DFT results

r2SCAN run on rock-salt ZrB finished: unit-cell volume = 118.5 Å³, number of formula units Z = 4, volume per atom = 14.81 Å³
r2SCAN run on NaCa6Mn7Te14 in P-3 finished: unit-cell volume = 793.5 Å³, number of formula units Z = 1, volume per atom = 28.34 Å³
r2SCAN run on PrNiSn2 in Cmcm finished: unit-cell volume (Z = 4) = 368.5 Å³, volume per atom = 23.03 Å³
PBEsol run on ordered HgTe0.25S0.75 in P-43m finished: unit-cell volume = 221.3 Å³, number of atoms in the cell = 8
LDA+SOC run on Sr3Mg2Cu2As4 in P-3m1 finished: unit-cell volume (Z = 1) = 242.2 Å³
CHGNet 0.3.0+D3(BJ) (machine-learned potential) run on ZnWO4 in C2/c finished: unit-cell volume = 284.8 Å³, number of formula units Z = 4
r2SCAN run on Ba3ScInN4 in P-1 finished: unit-cell volume (72 atoms) = 1686 Å³
r2SCAN run on ZnGeO3 in C2/m finished: unit-cell volume (20 atoms) = 208.0 Å³